r²SCAN+rVV10 predicts that Ga2PaBr6 in R-3 has an E_VBM − E_VBM(opposite spin) of 1.67 eV and a width of the fully spin-polarized energy window above the CBM of 0.44 eV.

r²SCAN+rVV10 gives Ac2MgNpS6 in P2_1/c an E_VBM − E_VBM(opposite spin) of 0.69 eV and a width of the fully spin-polarized energy window above the CBM of 0.58 eV.

r²SCAN+rVV10 gives Rb4VTe4 in P42/nmc an E_VBM − E_VBM(opposite spin) of 0.64 eV and a width of the fully spin-polarized energy window above the CBM of 1.00 eV.

r²SCAN+U+rVV10 predicts that CoC4O4·6H2O in P21/c has an E_VBM − E_VBM(opposite spin) of 0.08 eV and a width of the fully spin-polarized energy window above the CBM of 0.02 eV.

r²SCAN+U predicts that RbCeHg2I8 in P-1 has an E_VBM − E_VBM(opposite spin) of 0.46 eV and a width of the fully spin-polarized energy window above the CBM of 0.01 eV.

r²SCAN+U predicts that Na2Ba6Mn2Ta2O17 in P-3m1 has an E_VBM − E_VBM(opposite spin) of 0.05 eV and a width of the fully spin-polarized energy window above the CBM of 0.74 eV.

r²SCAN+U gives K2NpCl6 in C2/m an E_VBM − E_VBM(opposite spin) of 0.69 eV and a width of the fully spin-polarized energy window above the CBM of 0.67 eV.

r²SCAN+U gives Mn11Fe(PO4)12 in Pm an E_VBM − E_VBM(opposite spin) of 0.03 eV and a width of the fully spin-polarized energy window above the CBM of 0.12 eV.

r²SCAN+U predicts that Na3NpCl6 in R-3 has an E_VBM − E_VBM(opposite spin) of 2.30 eV and a width of the fully spin-polarized energy window above the CBM of 0.80 eV.

r2SCAN meta-GGA predicts that NaLi2MnH6 in R3 has an E_VBM − E_VBM(opposite spin) of 1.29 eV and a width of the fully spin-polarized energy window above the CBM of 0.42 eV.

r2SCAN meta-GGA predicts that GaCr3Se5 in C2/m has an E_VBM − E_VBM(opposite spin) of 0.49 eV and a width of the fully spin-polarized energy window above the CBM of 0.74 eV.

r²SCAN+rVV10 predicts that C18H16CoN6O2S2 in P-1 has an E_VBM − E_VBM(opposite spin) of 0.43 eV and a width of the fully spin-polarized energy window above the CBM of 0.51 eV.

r²SCAN+U predicts that Nb3W(PO4)6 in R3 has an E_VBM − E_VBM(opposite spin) of 2.65 eV and a width of the fully spin-polarized energy window above the CBM of 0.04 eV.

r2SCAN meta-GGA gives Rb3GdSi2O7 in P6_3/mmc an E_VBM − E_VBM(opposite spin) of 0.00 eV and a width of the fully spin-polarized energy window above the CBM of 0.03 eV.

r2SCAN meta-GGA predicts that CeCuMgS3 in P2_1/m has an E_VBM − E_VBM(opposite spin) of 0.50 eV and a width of the fully spin-polarized energy window above the CBM of 0.22 eV.

r²SCAN+U gives Nb2MoO6 in C2/m an E_VBM − E_VBM(opposite spin) of 1.04 eV and a width of the fully spin-polarized energy window above the CBM of 0.14 eV.

r2SCAN meta-GGA gives LaPu2N4 in Cmc21 an E_VBM − E_VBM(opposite spin) of 0.51 eV and a width of the fully spin-polarized energy window above the CBM of 0.51 eV.

r2SCAN meta-GGA gives Ca3EuN2I2 in Pm an E_VBM − E_VBM(opposite spin) of 2.16 eV and a width of the fully spin-polarized energy window above the CBM of 0.19 eV.

r²SCAN+U gives KPb2CeBr8 in P2/m an E_VBM − E_VBM(opposite spin) of 0.75 eV and a width of the fully spin-polarized energy window above the CBM of 0.64 eV.

r²SCAN+U predicts that K2BaPuBr8 in P2/m has an E_VBM − E_VBM(opposite spin) of 0.00 eV and a width of the fully spin-polarized energy window above the CBM of 1.32 eV.

r²SCAN+U predicts that MoP2O7 in Pa-3 has an E_VBM − E_VBM(opposite spin) of 1.62 eV and a width of the fully spin-polarized energy window above the CBM of 1.16 eV.

r²SCAN+U gives Mn2V3Sb(PO4)6 in P1 an E_VBM − E_VBM(opposite spin) of 0.07 eV and a width of the fully spin-polarized energy window above the CBM of 0.11 eV.

r2SCAN meta-GGA predicts that Li2CdUSe4 in P2/m has an E_VBM − E_VBM(opposite spin) of 0.87 eV and a width of the fully spin-polarized energy window above the CBM of 0.88 eV.

r²SCAN+U gives RbPuO(AsO4) in C2/c an E_VBM − E_VBM(opposite spin) of 1.20 eV and a width of the fully spin-polarized energy window above the CBM of 1.48 eV.

r²SCAN+U predicts that Cr3W(PO4)6 in P1 has an E_VBM − E_VBM(opposite spin) of 0.48 eV and a width of the fully spin-polarized energy window above the CBM of 1.92 eV.

r2SCAN meta-GGA predicts that Na3CeY2S6 in C2/m has an E_VBM − E_VBM(opposite spin) of 2.00 eV and a width of the fully spin-polarized energy window above the CBM of 0.07 eV.

r²SCAN+U gives PbGa2UBr8 in P2/m an E_VBM − E_VBM(opposite spin) of 0.01 eV and a width of the fully spin-polarized energy window above the CBM of 0.98 eV.

r²SCAN+U gives La2NiMnO6 in Fm-3m an E_VBM − E_VBM(opposite spin) of 0.75 eV and a width of the fully spin-polarized energy window above the CBM of 1.18 eV.

r2SCAN meta-GGA predicts that Eu2GeS4 in P2_1/m has an E_VBM − E_VBM(opposite spin) of 2.25 eV and a width of the fully spin-polarized energy window above the CBM of 0.34 eV.

r²SCAN+U gives VOF2 in P1 an E_VBM − E_VBM(opposite spin) of 1.60 eV and a width of the fully spin-polarized energy window above the CBM of 0.29 eV.

r²SCAN+U predicts that Ba2Ti2F11 in P3_221 has an E_VBM − E_VBM(opposite spin) of 4.17 eV and a width of the fully spin-polarized energy window above the CBM of 1.34 eV.

r²SCAN+U gives Cs2Co3ScF12 in P-1 an E_VBM − E_VBM(opposite spin) of 0.14 eV and a width of the fully spin-polarized energy window above the CBM of 3.29 eV.